Computed values

Crystal	Space group	Method	Valence-band spin-splitting energy [meV]	Valence-band spin-splitting coefficient α [eV Å]	Conduction-band spin splitting [meV]	Spin-splitting strength α in the conduction band [eV Å]
C7H7CaNO6	C2/c	r2SCAN+SOC	0.00	0.00	0.00	0.00